formula, symmetry, theory, result
EuSnS2, "P21/c, monoclinic", r²SCAN+U, avg. spin mag. moment per Eu (own + induced) 6.98 μB
Ba2LaRuO6, "R-3, rhombohedral", DFT (r2SCAN), avg. spin mag. moment per Ru (own + induced) 2.92 μB